GFN1-xTB (tight binding) gives rhombohedral MgPb3Se3Te [R3m, no. 160] a unit cell volume (hexagonal axes, 24 atoms) of 670.3 Å³.